At the HSE06 + spin-orbit coupling level, holes in CuGaOS [P21/c] shows a thermopower S with 1e+18 carriers/cm³ at 300 K of 686 uV/K, a thermopower S with 1e+19 carriers/cm³ at 300 K of 488 uV/K, a thermopower S with 1e+20 carriers/cm³ at 300 K of 294 uV/K and a thermopower S with 1e+21 carriers/cm³ at 300 K of 114 uV/K.
According to r²SCAN + spin-orbit coupling, electron carriers in WCoB [Pnma, no. 62] (remark: The undoped crystal's own electrons and holes change the coefficient by 10 μV/K or more up to 10²¹ per cm³ at 300 K, up to 10²¹ at 600 K and up to 10²¹ at 900 K, and the second set's often at heavier doping and lower temperature too. Those values hang on the overlap, and on giving electrons and holes the same relaxation time. r2SCAN can close a real gap. HSE06 gives these bands no gap) has a thermopower S with 1e+18 carriers/cm³ at 300 K of -5 uV/K, a thermopower S with 1e+19 carriers/cm³ at 300 K of -5 uV/K, a thermopower S with 1e+20 carriers/cm³ at 300 K of -5 uV/K and a thermopower S with 1e+21 carriers/cm³ at 300 K of -9 uV/K.
At the HSE06 + spin-orbit coupling level, electron carriers in InAl(BO3)2 [R-3, no. 148] shows a thermopower S with 1e+18 carriers/cm³ at 300 K of -434 uV/K, a thermopower S with 1e+19 carriers/cm³ at 300 K of -241 uV/K, a thermopower S with 1e+20 carriers/cm³ at 300 K of -85 uV/K and a thermopower S with 1e+21 carriers/cm³ at 300 K of -21 uV/K.
According to HSE06 + spin-orbit coupling, hole transport in cubic zirconium tungstate [P2_13, no. 198] (remark: The holes are so heavy that they may hop rather than move in bands, which the calculation assumes) has a thermopower S with 1e+18 carriers/cm³ at 300 K of 756 uV/K, a thermopower S with 1e+19 carriers/cm³ at 300 K of 558 uV/K, a thermopower S with 1e+20 carriers/cm³ at 300 K of 360 uV/K and a thermopower S with 1e+21 carriers/cm³ at 300 K of 165 uV/K.